Simulation summary

Within r2SCAN meta-GGA, Sc2HfZr3N6 (C2/m) is found to have a mean Bader charge (Sc) of 1.78 e, a mean Bader charge (Hf) of 2.17 e, a mean Bader charge (Zr) of 2.01 e and a mean Bader charge (N) of -1.96 e.